Simulation summary

At the RPA on RPBE's orbitals, for r2SCAN's lowest face level, YGa2 (P6/mmm) shows an E_surf (RPA) of 1.31 J/m2.